{"compound": "Sr3SnRuO7", "space_group": "I4mm", "method": "r²SCAN", "magnetic moment [μB per atom]": 0.17}
{"compound": "monoclinic Rb5Ce2F12", "space_group": "No. 12", "method": "r²SCAN+U", "magnetisation [T]": 0.030, "spin polarisation at Fermi level [%]": 100}
{"compound": "orthorhombic BaGaH5", "space_group": "No. 31", "system": "(001)-oriented surface, atoms: as cut", "method": "r²SCAN", "surface semilocal ionisation energy [eV]": 6.85, "surface semilocal electron affinity [eV]": 3.26}
{"compound": "orthorhombic SrIrGa3Al", "space_group": "No. 51", "method": "r²SCAN", "states at Fermi level with spin-orbit coupling [per eV per atom]": 0.24}